Computed values

tetragonal silver manganese tin sulfide Ag₂MnSnS₄ in I4̄2m was studied in hybrid DFT (HSE06), where its theoretical E_gap equals 1.53 eV. In the lab, Ag2MnSnS4 (monoclinic) shows a band gap of 2.0 eV.